InGaN2 [Pna21] by DFT-PBE => cell volume 219.8 Å³, number of formula units Z 4
Fe5B2Sn [I4/mcm] by DFT-PBE => cell volume (32 atoms) 370.2 Å³
(H3O)2Sr(SO4)2 [R-3] by r²SCAN+rVV10 => cell volume (hexagonal axes, 57 atoms) 546.6 Å³, volume per atom 9.590 Å³
Zn3Al2Se6 [R3] by DFT-r2SCAN => cell volume (hexagonal axes, 33 atoms) 790.0 Å³, volume per atom 23.94 Å³